When BaCuGe3 in I4mm is calculated with MACE-MPA-0 (machine-learned potential), the lowest zone-centre optic mode frequency (negative when imaginary) is 81.23 cm^-1. When eta-AuSn4 in Ccce (uniaxial strain ∥ [001]: +0.8%) is calculated with PET-OMat-S (machine-learned potential), the lowest zone-centre optic mode frequency (negative when imaginary) is 26.96 cm^-1. When InAl3P3Bi in P3m1 (external pressure of 4.5 GPa) is calculated with PET-MAD-S 1.6 (machine-learned potential), the lowest zone-centre optic mode frequency (negative when imaginary) is 37.85 cm^-1. We ran PET-OMat-S (machine-learned potential) on MoTi2Al in Fm-3m and found that its lowest zone-centre optic mode frequency (negative when imaginary) is 166.6 cm^-1. We ran SevenNet-l3i5 (machine-learned potential) on La3CoSn in Pm-3m (ε_biax = -1.6% in the (111) plane) and found that its lowest zone-centre optic mode frequency (negative when imaginary) is 35.57 cm^-1. We ran r²SCAN on ordered In0.8Ga0.2As0.2Sb0.8 in Imm2 (ε_biax = -2.4% in the (001) plane) and found that its lowest zone-centre optic mode frequency (negative when imaginary) is 33.79 cm^-1. We ran r²SCAN on HgN2 in C2/m and found that its lowest zone-centre optic mode frequency (negative when imaginary) is -51.59 cm^-1. When SrCuSi in P6_3/mmc is calculated with HISS, the lowest zone-centre optic mode frequency (negative when imaginary) is 83.61 cm^-1.